DFT results

[r²SCAN] Nb2MoIn in P4/mmm: absolute value of eQV_zz/h at the molybdenum nucleus = 4.25 MHz, highest-frequency Mo NQR line = 1.27 MHz, Vzz(In) = -3.27 ×10²¹ V/m², asymmetry parameter η of the In EFG tensor = 0.00, absolute value of eQV_zz/h at the indium nucleus = 61.1 MHz, highest-frequency In NQR line = 10.2 MHz